Simulation summary

crystal & space group & functional & result \\
\hline
hexagonal Ir$_{3}$Co & P$\bar{6}$m2, #187 & MACE-MPA-0 (machine-learned potential) & conventional cell volume 55.10 Å³; number of atoms in the cell 4 \\
monoclinic Ta$_{4}$Ru & C2/m, #12 & MACE-MPA-0 (machine-learned potential) & unit cell volume (10 atoms) 171.4 Å³ \\
CsK2CoO2 & I4/mmm & r2SCAN & cell volume (12 atoms) 269.6 Å³ \\
hexagonal Ga$_{4}$Se$_{3}$S & P6$_{3}$mc, #186 & rev-vdW-DF2 & volume of the unit cell (16 atoms) 386.5 Å³ \\
orthorhombic ZrSnS$_{4}$ & Imma, #74 & PBE & conventional cell volume (Z = 4) 585.5 Å³; volume per atom 24.40 Å³ \\
Zn(SeCN)2 & I-4 & r2SCAN & volume of the unit cell (Z = 4) 611.8 Å³; volume per atom 21.85 Å³ \\
rhombohedral BiScF$_{6}$ & R$\bar{3}$, #148 & PET-MAD-S 1.6 (machine-learned potential) & conventional cell volume (hexagonal axes) 472.1 Å³; number of formula units Z 3 \\
rhombohedral calcium magnesium oxide & R$\bar{3}$m, #166 & r2SCAN & volume of the unit cell (hexagonal axes) 137.9 Å³; number of formula units Z 3 \\